Crystal  Symmetry  Theory  Result
Al8Zn2Cr  #12  DFT (r2SCAN)  resistivity times mean free path along worst axis 13.1 ×10⁻¹⁶ Ω m²; spin polarisation of current 2 %
Ir3Rh2Ni  #15  DFT (r2SCAN)  resistivity times mean free path along worst axis 8.45 ×10⁻¹⁶ Ω m²; spin polarisation of current -40 %
Cu2Sc  #139  DFT (r2SCAN)  resistivity times mean free path along worst axis 16.0 ×10⁻¹⁶ Ω m²
MgHo2Ge2  #127  DFT (r2SCAN)  resistivity times mean free path along worst axis 46.2 ×10⁻¹⁶ Ω m²
IrNiYGe2  #129  DFT (r2SCAN)  resistivity times mean free path along worst axis 39.7 ×10⁻¹⁶ Ω m²
Ta2Mn3S8  #55  DFT (r2SCAN)  resistivity times mean free path along worst axis 521 ×10⁻¹⁶ Ω m²; spin polarisation of current -100 %
MnP-type IrSi  #62  DFT (r2SCAN)  resistivity times mean free path along worst axis 68.0 ×10⁻¹⁶ Ω m²
Al6Au8Pd  #148  DFT (r2SCAN)  resistivity times mean free path along worst axis 14.9 ×10⁻¹⁶ Ω m²
Pt3PdLaB  #191  DFT (r2SCAN)  resistivity times mean free path along worst axis 36.3 ×10⁻¹⁶ Ω m²
CuSnSb2  I-42d  r2SCAN+rVV10  resistivity times mean free path along worst axis 18.7 ×10⁻¹⁶ Ω m²
Rh2NbTa5  #115  DFT (r2SCAN)  resistivity times mean free path along worst axis 18.3 ×10⁻¹⁶ Ω m²
Ba2CuAg3Sb4  P-4m2  r2SCAN+rVV10  resistivity times mean free path along worst axis 73.2 ×10⁻¹⁶ Ω m²
RhYAs  #11  DFT (r2SCAN)  resistivity times mean free path along worst axis 61.0 ×10⁻¹⁶ Ω m²
Rh4Zn2AlSn  P4/mmm  DFT (r2SCAN)  resistivity times mean free path along worst axis 21.5 ×10⁻¹⁶ Ω m²
Sn4Rh2Sr3  #12  DFT (r2SCAN)  resistivity times mean free path along worst axis 41.1 ×10⁻¹⁶ Ω m²
Pd2VNb  #123  DFT (r2SCAN)  resistivity times mean free path along worst axis 8.91 ×10⁻¹⁶ Ω m²
Bi2Pd2Te  #36  DFT (r2SCAN)  resistivity times mean free path along worst axis 43.7 ×10⁻¹⁶ Ω m²
Yb2BaSb2  #164  r2SCAN+rVV10  resistivity times mean free path along worst axis 250 ×10⁻¹⁶ Ω m²
SnIn4MgSe8  #160  r2SCAN+rVV10  resistivity times mean free path along worst axis 55.4 ×10⁻¹⁶ Ω m²
Ga2AgCa3  #65  DFT (r2SCAN)  resistivity times mean free path along worst axis 13.8 ×10⁻¹⁶ Ω m²
Ga3Pd4Sr2Si  #115  DFT (r2SCAN)  resistivity times mean free path along worst axis 30.2 ×10⁻¹⁶ Ω m²
tr6-CaSi2  -  DFT (r2SCAN)  resistivity times mean free path along worst axis 78.4 ×10⁻¹⁶ Ω m²
Sn4Pd2Rh2La3  #71  DFT (r2SCAN)  resistivity times mean free path along worst axis 37.0 ×10⁻¹⁶ Ω m²
NiCaBN  #129  DFT (r2SCAN)  resistivity times mean free path along worst axis 242 ×10⁻¹⁶ Ω m²